With r2SCAN meta-GGA, we obtain for Cs4Au6S5 in P31m a volume of the conventional unit cell (Z = 1) of 501.6 Å³.

Calculations on ZrSi2O6 in C222 with r2SCAN meta-GGA yield a volume of the conventional unit cell of 307.2 Å³, a number of formula units Z of 2 and a volume per atom of 17.07 Å³.

With optB88-vdW, we obtain for rock-salt InAs in #225 a volume of the conventional unit cell of 195.0 Å³ and a number of formula units Z of 4.

With r2SCAN meta-GGA, we obtain for In2AlSb3 in P3m1 a volume of the conventional unit cell of 199.3 Å³ and a number of atoms in the cell of 6.

Calculations on TaTi₃C₂Al₂ in #25 with r2SCAN meta-GGA yield a volume of the conventional unit cell of 118.5 Å³ and a number of atoms in the cell of 8.

With r2SCAN meta-GGA, we obtain for HfSiO₄ in #65 a volume of the conventional unit cell (12 atoms) of 121.7 Å³.

With r²SCAN+rVV10, we obtain for NbIn₄S₂ in #164 a volume of the conventional unit cell (14 atoms) of 322.7 Å³.

Calculations on Sr4La2Bi2Mg3NiTa4O24 in P-1 with r2SCAN meta-GGA yield a volume of the conventional unit cell (40 atoms) of 508.8 Å³.

With DFT (PBEsol), we obtain for GaAl2As3 in P3m1 a volume of the conventional unit cell of 137.9 Å³ and a number of formula units Z of 1.

Calculations on Mg₃Sc₃Rh₂ in #189 with HSE06 hybrid DFT yield a volume of the conventional unit cell (8 atoms) of 158.3 Å³.

Calculations on CuSbSe in #62 with r2SCAN meta-GGA yield a volume of the conventional unit cell (Z = 4) of 297.6 Å³.

Calculations on ScNbH₂ in #47 with PET-MAD-S 1.6 (machine-learned potential) yield a volume of the conventional unit cell (Z = 1) of 46.51 Å³.

With DFT-LDA, we obtain for BAs in #187 a volume of the conventional unit cell of 70.56 Å³, a number of formula units Z of 2 and a volume per atom of 17.64 Å³.

Calculations on AgInBr₄ in #156 with DFT-LDA yield a volume of the conventional unit cell (6 atoms) of 152.3 Å³ and a volume per atom of 25.38 Å³.

With PET-MAD-S 1.6 (machine-learned potential), we obtain for Li₂SrCaAs₂ in #164 a volume of the conventional unit cell of 133.1 Å³, a number of formula units Z of 1 and a volume per atom of 22.19 Å³.

Calculations on NbV₂W₃ in #65 with DFT (PBEsol) yield a volume of the conventional unit cell (Z = 2) of 181.9 Å³.

With r2SCAN meta-GGA, we obtain for CuP4I in P21 a volume of the conventional unit cell (72 atoms) of 1691 Å³.

With r2SCAN meta-GGA, we obtain for Rb₂Ge₂O₃ in #199 a volume of the conventional unit cell (Z = 4) of 568.7 Å³.

With r2SCAN meta-GGA, we obtain for Li₅Ni₃N₃ in #189 a volume of the conventional unit cell of 125.1 Å³ and a number of atoms in the cell of 11.

Calculations on LaInCN₂O₂ in #156 with DFT (PBEsol) yield a volume of the conventional unit cell of 101.2 Å³, a number of atoms in the cell of 7 and a volume per atom of 14.46 Å³.

With MACE-MPA-0 (machine-learned potential), we obtain for ordered PTa₀.₅Nb₀.₅O₄ in #119 a volume of the conventional unit cell of 267.8 Å³ and a number of atoms in the cell of 24.

With PET-OMAD-S (machine-learned potential), we obtain for HfRuAl₂ in #216 a volume of the conventional unit cell (16 atoms) of 249.9 Å³ and a volume per atom of 15.62 Å³.

With r2SCAN meta-GGA, we obtain for IrS₂ in #136 a volume of the conventional unit cell (Z = 2) of 105.5 Å³.

Calculations on PbGd₂O₂ in #139 with r2SCAN meta-GGA yield a volume of the conventional unit cell of 213.2 Å³ and a number of formula units Z of 2.